{"formula": "Ruddlesden-Popper SrLa2Al2O7", "sg": "I4/mmm", "xc": "r2SCAN", "E_form [eV per atom]": -3.51}
{"formula": "Rh3 Sb1 Te5", "sg": "Pnma", "xc": "r²SCAN+rVV10", "E_form [eV per atom]": -0.50}
{"formula": "Ga1 O3 Sc1", "sg": "P6₃/mmc", "xc": "r2SCAN", "E_form [eV per atom]": -2.96}
{"formula": "Ti3VPd12", "sg": "P4/mmm", "xc": "r2SCAN", "E_form [eV per atom]": -0.56}
{"formula": "O6 Re1 Sr2 Yb1", "sg": "Fm-3m", "xc": "r2SCAN", "E_form [eV per atom]": -2.79}
{"formula": "ordered Ta₀.₂₅Nb₀.₇₅Fe₃", "sg": "Im-3m", "xc": "OFR2", "remark": "doubtful: it includes the strain energy of another functional's geometry", "E_form [eV per atom]": 0.04}
{"formula": "Bi1 Co1 Sn4", "sg": "C2/c", "xc": "r2SCAN", "E_form [eV per atom]": 0.20}
{"formula": "Ir7 Ti1", "sg": "Fm-3m", "xc": "r2SCAN", "E_form [eV per atom]": -0.41}
{"formula": "Au2 Co1 Ni2", "sg": "I4mm", "xc": "MS-PBEl", "remark": "doubtful: it includes the strain energy of another functional's geometry", "E_form [eV per atom]": 0.09}
{"formula": "Ba1 Ge4 O9", "sg": "C2", "xc": "r2SCAN", "E_form [eV per atom]": -2.07}
{"formula": "In3 Mg8", "sg": "C2/m", "xc": "r2SCAN", "E_form [eV per atom]": -0.10}
{"formula": "Bi2 Cl9 Tl3", "sg": "P321", "xc": "r²SCAN+rVV10", "E_form [eV per atom]": -1.21}